- tetragonal Ag3PO4 (#121): HSE06 + spin-orbit coupling undoped electrical conductivity over relaxation time along the a axis at 900 K 0.00041 ×10¹⁸ per Ω m s, intrinsic electrical conductivity in the c direction divided by the relaxation time at 900 K 0.00032 ×10¹⁸ per Ω m s
- monoclinic AuCuSe4 (#11): r2SCAN + spin-orbit coupling (remark: The undoped crystal's own electrons and holes change the coefficient by 10 μV/K or more up to 10¹⁹ per cm³ at 300 K, up to 10²⁰ at 600 K and up to 10²⁰ at 900 K, and the second set's often at heavier doping and lower temperature too. Those values, of which some even have their sign reversed, hang on the gap, and on giving electrons and holes the same relaxation time. r2SCAN usually makes a gap too narrow. HSE06 gives these bands a gap of 0.52 eV) intrinsic conductivity per unit relaxation time (σ/τ) along the best-conducting principal axis at T = 600 K 2.2 ×10¹⁸ per Ω m s, intrinsic conductivity per unit relaxation time (σ/τ) along the best-conducting principal axis at T = 900 K 5.6 ×10¹⁸ per Ω m s, intrinsic conductivity per relaxation time σ/τ at 300 K along the second most conductive axis 0.13 ×10¹⁸ per Ω m s, intrinsic conductivity per relaxation time σ/τ at 600 K along the second most conductive axis 1.0 ×10¹⁸ per Ω m s, intrinsic conductivity per relaxation time σ/τ at 900 K along the second most conductive axis 2.5 ×10¹⁸ per Ω m s
- orthorhombic MoP2 (#36): HSE06 + spin-orbit coupling undoped electrical conductivity over relaxation time at 300 K 62 ×10¹⁸ per Ω m s, undoped electrical conductivity over relaxation time at 600 K 63 ×10¹⁸ per Ω m s, undoped electrical conductivity over relaxation time at 900 K 66 ×10¹⁸ per Ω m s
- orthorhombic AuMgO2 (#65): r2SCAN + spin-orbit coupling (remark: The undoped crystal's own electrons and holes change the coefficient by 10 μV/K or more up to 10²⁰ per cm³ at 300 K, up to 10²⁰ at 600 K and up to 10²¹ at 900 K, and the second set's often at heavier doping and lower temperature too. Those values, of which some even have their sign reversed, hang on the overlap, and on giving electrons and holes the same relaxation time. r2SCAN can close a real gap. HSE06 gives these bands a gap of 0.37 eV) undoped electrical conductivity over relaxation time at 300 K 20 ×10¹⁸ per Ω m s, undoped electrical conductivity over relaxation time at 600 K 25 ×10¹⁸ per Ω m s, undoped electrical conductivity over relaxation time at 900 K 31 ×10¹⁸ per Ω m s
- Pt2Si (P-62m): HSE06 + spin-orbit coupling undoped electrical conductivity over relaxation time along the a axis at 300 K 240 ×10¹⁸ per Ω m s, undoped electrical conductivity over relaxation time along the a axis at 600 K 240 ×10¹⁸ per Ω m s, undoped electrical conductivity over relaxation time along the a axis at 900 K 250 ×10¹⁸ per Ω m s, intrinsic electrical conductivity in the c direction divided by the relaxation time at 300 K 390 ×10¹⁸ per Ω m s, intrinsic electrical conductivity in the c direction divided by the relaxation time at 600 K 380 ×10¹⁸ per Ω m s, intrinsic electrical conductivity in the c direction divided by the relaxation time at 900 K 380 ×10¹⁸ per Ω m s
- tetragonal ordered Cd0.8Zn0.2O (#79): HSE06 + spin-orbit coupling undoped electrical conductivity over relaxation time at 600 K 0.00049 ×10¹⁸ per Ω m s, undoped electrical conductivity over relaxation time at 900 K 0.027 ×10¹⁸ per Ω m s
- monoclinic NiN2Se2 (#12): r2SCAN + spin-orbit coupling (remark: The undoped crystal's own electrons and holes change the coefficient by 10 μV/K or more up to 10²⁰ per cm³ at 300 K, up to 10²⁰ at 600 K and up to 10²⁰ at 900 K, and the second set's often at heavier doping and lower temperature too. Those values, of which some even have their sign reversed, hang on the gap, and on giving electrons and holes the same relaxation time. r2SCAN usually makes a gap too narrow. HSE06 gives these bands a gap of 0.30 eV) undoped conductivity-to-relaxation-time ratio in the third most conductive principal direction at 300 K 0.10 ×10¹⁸ per Ω m s, undoped conductivity-to-relaxation-time ratio in the third most conductive principal direction at 600 K 0.18 ×10¹⁸ per Ω m s, undoped conductivity-to-relaxation-time ratio in the third most conductive principal direction at 900 K 0.24 ×10¹⁸ per Ω m s
- trigonal Mo2WS6 (#156): HSE06 + spin-orbit coupling undoped electrical conductivity over relaxation time along the a axis at 900 K 0.0015 ×10¹⁸ per Ω m s
- orthorhombic Hg2MgS3 (#44): HSE06 + spin-orbit coupling undoped electrical conductivity over relaxation time along the a axis at 900 K 0.00056 ×10¹⁸ per Ω m s, undoped electrical conductivity over relaxation time along the b axis at 900 K 0.00039 ×10¹⁸ per Ω m s, intrinsic electrical conductivity in the c direction divided by the relaxation time at 900 K 0.00042 ×10¹⁸ per Ω m s
- orthorhombic ThBa3Se7 (#44): r2SCAN + spin-orbit coupling (remark: The undoped crystal's own electrons and holes change the coefficient by 10 μV/K or more up to 10¹⁹ per cm³ at 900 K, and the second set's often at heavier doping and lower temperature too. Those values hang on the gap, and on giving electrons and holes the same relaxation time. r2SCAN usually makes a gap too narrow. HSE06 gives these bands a gap of 1.72 eV) undoped electrical conductivity over relaxation time at 600 K 0.00022 ×10¹⁸ per Ω m s, undoped electrical conductivity over relaxation time at 900 K 0.017 ×10¹⁸ per Ω m s
- tetragonal AlRh5Sc2B2 (#127): r2SCAN + spin-orbit coupling (remark: The undoped crystal's own electrons and holes change the coefficient by 10 μV/K or more up to 10²¹ per cm³ at 300 K, up to 10²¹ at 600 K and up to 10²¹ at 900 K, and the second set's often at heavier doping and lower temperature too. Those values hang on the overlap, and on giving electrons and holes the same relaxation time. r2SCAN can close a real gap. HSE06 gives these bands no gap) undoped electrical conductivity over relaxation time at 300 K 130 ×10¹⁸ per Ω m s, undoped electrical conductivity over relaxation time at 600 K 130 ×10¹⁸ per Ω m s, undoped electrical conductivity over relaxation time at 900 K 130 ×10¹⁸ per Ω m s
- GeSbTe3 (R-3): r2SCAN + spin-orbit coupling (remark: The undoped crystal's own electrons and holes change the coefficient by 10 μV/K or more up to 10¹⁸ per cm³ at 300 K, up to 10¹⁹ at 600 K and up to 10²⁰ at 900 K, and the second set's often at heavier doping and lower temperature too. Those values, of which some even have their sign reversed, hang on the gap, and on giving electrons and holes the same relaxation time. r2SCAN usually makes a gap too narrow. HSE06 gives these bands a gap of 0.34 eV) undoped electrical conductivity over relaxation time along the a axis at 300 K 0.021 ×10¹⁸ per Ω m s, undoped electrical conductivity over relaxation time along the a axis at 600 K 0.50 ×10¹⁸ per Ω m s, undoped electrical conductivity over relaxation time along the a axis at 900 K 1.9 ×10¹⁸ per Ω m s, intrinsic electrical conductivity in the c direction divided by the relaxation time at 300 K 0.011 ×10¹⁸ per Ω m s, intrinsic electrical conductivity in the c direction divided by the relaxation time at 600 K 0.22 ×10¹⁸ per Ω m s, intrinsic electrical conductivity in the c direction divided by the relaxation time at 900 K 0.92 ×10¹⁸ per Ω m s
- orthorhombic InCuTeS (#24): HSE06 + spin-orbit coupling undoped electrical conductivity over relaxation time at 600 K 0.0024 ×10¹⁸ per Ω m s, undoped electrical conductivity over relaxation time at 900 K 0.047 ×10¹⁸ per Ω m s
- orthorhombic Pd2Y3Si3 (#63): HSE06 + spin-orbit coupling undoped electrical conductivity over relaxation time at 300 K 150 ×10¹⁸ per Ω m s, undoped electrical conductivity over relaxation time at 600 K 150 ×10¹⁸ per Ω m s, undoped electrical conductivity over relaxation time at 900 K 150 ×10¹⁸ per Ω m s
- ScIrSi (Pnma): HSE06 + spin-orbit coupling undoped electrical conductivity over relaxation time along the a axis at 300 K 12 ×10¹⁸ per Ω m s, undoped electrical conductivity over relaxation time along the a axis at 600 K 14 ×10¹⁸ per Ω m s, undoped electrical conductivity over relaxation time along the a axis at 900 K 18 ×10¹⁸ per Ω m s, undoped electrical conductivity over relaxation time along the b axis at 300 K 21 ×10¹⁸ per Ω m s, undoped electrical conductivity over relaxation time along the b axis at 600 K 27 ×10¹⁸ per Ω m s, undoped electrical conductivity over relaxation time along the b axis at 900 K 34 ×10¹⁸ per Ω m s
- BaAs2 (Pc): r2SCAN + spin-orbit coupling (remark: The undoped crystal's own electrons and holes change the coefficient by 10 μV/K or more up to 10¹⁹ per cm³ at 600 K and up to 10²⁰ at 900 K, and the second set's often at heavier doping and lower temperature too. Those values, of which some even have their sign reversed, hang on the gap, and on giving electrons and holes the same relaxation time. r2SCAN usually makes a gap too narrow. HSE06 gives these bands a gap of 0.82 eV) undoped conductivity-to-relaxation-time ratio in the third most conductive principal direction at 300 K 5.8e-05 ×10¹⁸ per Ω m s, undoped conductivity-to-relaxation-time ratio in the third most conductive principal direction at 600 K 0.030 ×10¹⁸ per Ω m s, undoped conductivity-to-relaxation-time ratio in the third most conductive principal direction at 900 K 0.27 ×10¹⁸ per Ω m s
- Rh2WO6 (P42/mnm): HSE06 + spin-orbit coupling undoped electrical conductivity over relaxation time along the a axis at 900 K 0.0073 ×10¹⁸ per Ω m s, intrinsic electrical conductivity in the c direction divided by the relaxation time at 900 K 0.0072 ×10¹⁸ per Ω m s
- orthorhombic ordered InAs0.25P0.75 (#38): r2SCAN + spin-orbit coupling (remark: The undoped crystal's own electrons and holes change the coefficient by 10 μV/K or more up to 10¹⁸ per cm³ at 900 K, and the second set's often at heavier doping and lower temperature too. Those values hang on the gap, and on giving electrons and holes the same relaxation time. r2SCAN usually makes a gap too narrow. HSE06 gives these bands a gap of 1.06 eV) undoped electrical conductivity over relaxation time at 600 K 0.0022 ×10¹⁸ per Ω m s, undoped electrical conductivity over relaxation time at 900 K 0.048 ×10¹⁸ per Ω m s
- orthorhombic SnTiS3 (#62): r2SCAN + spin-orbit coupling (remark: The undoped crystal's own electrons and holes change the coefficient by 10 μV/K or more up to 10¹⁹ per cm³ at 600 K and up to 10²⁰ at 900 K, and the second set's often at heavier doping and lower temperature too. Those values hang on the gap, and on giving electrons and holes the same relaxation time. r2SCAN usually makes a gap too narrow. HSE06 gives these bands a gap of 0.82 eV) intrinsic electrical conductivity in the c direction divided by the relaxation time at 300 K 0.00088 ×10¹⁸ per Ω m s, intrinsic electrical conductivity in the c direction divided by the relaxation time at 600 K 0.091 ×10¹⁸ per Ω m s, intrinsic electrical conductivity in the c direction divided by the relaxation time at 900 K 0.52 ×10¹⁸ per Ω m s
- CaHfS3 (Pnma): r2SCAN + spin-orbit coupling undoped electrical conductivity over relaxation time at 900 K 0.00012 ×10¹⁸ per Ω m s
- rhombohedral InBi3Ag4S8 (#166): HSE06 + spin-orbit coupling undoped electrical conductivity over relaxation time at 300 K 0.39 ×10¹⁸ per Ω m s, undoped electrical conductivity over relaxation time at 600 K 2.0 ×10¹⁸ per Ω m s, undoped electrical conductivity over relaxation time at 900 K 4.5 ×10¹⁸ per Ω m s
- rhombohedral ordered Hg0.2Cd0.8S (#160): HSE06 + spin-orbit coupling undoped electrical conductivity over relaxation time at 900 K 0.00042 ×10¹⁸ per Ω m s
- LaBiOS2 (P4/nmm): HSE06 + spin-orbit coupling undoped electrical conductivity over relaxation time along the a axis at 600 K 0.041 ×10¹⁸ per Ω m s, undoped electrical conductivity over relaxation time along the a axis at 900 K 0.53 ×10¹⁸ per Ω m s
- Sb2SeS2 (Pnma): HSE06 + spin-orbit coupling undoped electrical conductivity over relaxation time along the a axis at 600 K 0.0027 ×10¹⁸ per Ω m s, undoped electrical conductivity over relaxation time along the a axis at 900 K 0.046 ×10¹⁸ per Ω m s, undoped electrical conductivity over relaxation time along the b axis at 600 K 0.017 ×10¹⁸ per Ω m s, undoped electrical conductivity over relaxation time along the b axis at 900 K 0.39 ×10¹⁸ per Ω m s, intrinsic electrical conductivity in the c direction divided by the relaxation time at 600 K 0.0021 ×10¹⁸ per Ω m s, intrinsic electrical conductivity in the c direction divided by the relaxation time at 900 K 0.034 ×10¹⁸ per Ω m s
- Ge3Te2Se (Pmmn): HSE06 + spin-orbit coupling undoped electrical conductivity over relaxation time along the a axis at 300 K 0.00058 ×10¹⁸ per Ω m s, undoped electrical conductivity over relaxation time along the a axis at 600 K 0.19 ×10¹⁸ per Ω m s, undoped electrical conductivity over relaxation time along the a axis at 900 K 1.8 ×10¹⁸ per Ω m s, undoped electrical conductivity over relaxation time along the b axis at 600 K 0.099 ×10¹⁸ per Ω m s, undoped electrical conductivity over relaxation time along the b axis at 900 K 1.1 ×10¹⁸ per Ω m s
- Ag3CuS2 (I41/a): r2SCAN + spin-orbit coupling (remark: The undoped crystal's own electrons and holes change the coefficient by 10 μV/K or more up to 10¹⁸ per cm³ at 900 K, and the second set's often at heavier doping and lower temperature too. Those values hang on the gap, and on giving electrons and holes the same relaxation time. r2SCAN usually makes a gap too narrow. HSE06 gives these bands a gap of 1.94 eV) undoped electrical conductivity over relaxation time along the a axis at 900 K 0.0051 ×10¹⁸ per Ω m s, intrinsic electrical conductivity in the c direction divided by the relaxation time at 900 K 0.0048 ×10¹⁸ per Ω m s
- tetragonal ordered Ga0.5Al0.5P (#115): r2SCAN + spin-orbit coupling undoped electrical conductivity over relaxation time at 900 K 0.00013 ×10¹⁸ per Ω m s
- tetragonal MoO3 (#129): r2SCAN + spin-orbit coupling (remark: The undoped crystal's own electrons and holes change the coefficient by 10 μV/K or more up to 10²⁰ per cm³ at 300 K, up to 10²⁰ at 600 K and up to 10²¹ at 900 K, and the second set's often at heavier doping and lower temperature too. Those values, of which some even have their sign reversed, hang on the gap, and on giving electrons and holes the same relaxation time. r2SCAN usually makes a gap too narrow. HSE06 gives these bands a gap of 0.82 eV) undoped electrical conductivity over relaxation time at 300 K 1.2 ×10¹⁸ per Ω m s, undoped electrical conductivity over relaxation time at 600 K 6.8 ×10¹⁸ per Ω m s, undoped electrical conductivity over relaxation time at 900 K 13 ×10¹⁸ per Ω m s
- monoclinic ordered Hg0.5Cd0.5Te (#8): HSE06 + spin-orbit coupling undoped electrical conductivity over relaxation time at 300 K 0.00016 ×10¹⁸ per Ω m s, undoped electrical conductivity over relaxation time at 600 K 0.035 ×10¹⁸ per Ω m s, undoped electrical conductivity over relaxation time at 900 K 0.25 ×10¹⁸ per Ω m s
- orthorhombic ordered Cd0.75Zn0.25O (#65): r2SCAN + spin-orbit coupling (remark: The undoped crystal's own electrons and holes change the coefficient by 10 μV/K or more up to 10¹⁹ per cm³ at 300 K, up to 10²⁰ at 600 K and up to 10²⁰ at 900 K, and the second set's often at heavier doping and lower temperature too. Those values, of which some even have their sign reversed, hang on the gap, and on giving electrons and holes the same relaxation time. r2SCAN usually makes a gap too narrow. HSE06 gives these bands a gap of 0.92 eV) undoped electrical conductivity over relaxation time along the a axis at 300 K 0.25 ×10¹⁸ per Ω m s, undoped electrical conductivity over relaxation time along the a axis at 600 K 1.8 ×10¹⁸ per Ω m s, undoped electrical conductivity over relaxation time along the a axis at 900 K 4.5 ×10¹⁸ per Ω m s, undoped electrical conductivity over relaxation time along the b axis at 300 K 0.31 ×10¹⁸ per Ω m s, undoped electrical conductivity over relaxation time along the b axis at 600 K 2.1 ×10¹⁸ per Ω m s, undoped electrical conductivity over relaxation time along the b axis at 900 K 5.1 ×10¹⁸ per Ω m s
- hexagonal HgKSb (#194): HSE06 + spin-orbit coupling undoped electrical conductivity over relaxation time along the a axis at 300 K 0.025 ×10¹⁸ per Ω m s, undoped electrical conductivity over relaxation time along the a axis at 600 K 0.91 ×10¹⁸ per Ω m s, undoped electrical conductivity over relaxation time along the a axis at 900 K 3.6 ×10¹⁸ per Ω m s, intrinsic electrical conductivity in the c direction divided by the relaxation time at 300 K 0.00096 ×10¹⁸ per Ω m s, intrinsic electrical conductivity in the c direction divided by the relaxation time at 600 K 0.030 ×10¹⁸ per Ω m s, intrinsic electrical conductivity in the c direction divided by the relaxation time at 900 K 0.098 ×10¹⁸ per Ω m s
- CuScHfSe4 (Imma): r2SCAN + spin-orbit coupling (remark: The undoped crystal's own electrons and holes change the coefficient by 10 μV/K or more up to 10¹⁹ per cm³ at 300 K, up to 10²⁰ at 600 K and up to 10²⁰ at 900 K, and the second set's often at heavier doping and lower temperature too. Those values, of which some even have their sign reversed, hang on the gap, and on giving electrons and holes the same relaxation time. r2SCAN usually makes a gap too narrow. HSE06 gives these bands a gap of 0.47 eV) intrinsic electrical conductivity in the c direction divided by the relaxation time at 300 K 0.70 ×10¹⁸ per Ω m s, intrinsic electrical conductivity in the c direction divided by the relaxation time at 600 K 2.0 ×10¹⁸ per Ω m s, intrinsic electrical conductivity in the c direction divided by the relaxation time at 900 K 3.7 ×10¹⁸ per Ω m s